First-principles data

According to r²SCAN, Nb2O19P3TaTi2 (space group P1) has a self-trapping energy of the electron polaron of 0.30 eV and a self-trapped electron level depth of 0.81 eV. At the r2SCAN+rVV10 level, In2O6TiZn (space group R3) shows a self-trapping energy of the electron polaron of 0.25 eV and a self-trapped electron level depth of 1.06 eV.